GGA-PBEsol run on tetragonal PbI₂ in P4₂/mnm finished: volume of the unit cell (6 atoms) = 269.8 Å³, volume per atom = 44.97 Å³
DFT-LDA run on WC-type TaC finished: volume of the unit cell = 22.36 Å³, number of atoms in the cell = 2
r²SCAN+rVV10 run on tetragonal ZnBaAs₂ in I4/mmm finished: volume of the unit cell = 392.6 Å³, number of atoms in the cell = 16
r²SCAN run on Sr4Ca3Zn2 in C2/m finished: volume of the unit cell (18 atoms) = 751.5 Å³
r²SCAN run on tetragonal Ni₃PtFe₃Mn in P-4m2 finished: volume of the unit cell (8 atoms) = 96.73 Å³
GGA-PBE run on trigonal Sn₂SrSb₂ in P-3m1 finished: volume of the unit cell = 172.5 Å³, number of formula units Z = 1
r²SCAN+rVV10 run on tetragonal Au₃Nb in I4/mmm finished: volume of the unit cell (8 atoms) = 137.4 Å³
GGA-PBEsol run on orthorhombic Al₄Cu₂AgIr in Cmm2 finished: volume of the unit cell (16 atoms) = 221.9 Å³, volume per atom = 13.87 Å³